DFT results

CoFeAlO4 (space group P4122), at 300 K
functional: r2SCAN+U
cubic forces at classical thermal displacements percent of harmonic: 14
four phonon percent of heat carrying phonons scattering: 3
tunnelling percent of conductivity: 3

Ba2WN3 (space group P-1), at a temperature of 600 K
functional: r²SCAN
cubic forces at classical thermal displacements percent of harmonic: 22
four phonon percent of heat carrying phonons scattering: 13
tunnelling percent of conductivity: 19

zinc diarsenide (space group P2_1/c), at a temperature of 600 K
functional: r²SCAN
cubic forces at classical thermal displacements percent of harmonic: 24
four phonon percent of heat carrying phonons scattering: 13
tunnelling percent of conductivity: 5

CaLa2S2F4 (space group I4/mmm), at 600 K
functional: r²SCAN
cubic forces at classical thermal displacements percent of harmonic: 22
four phonon percent of heat carrying phonons scattering: 12
tunnelling percent of conductivity: 20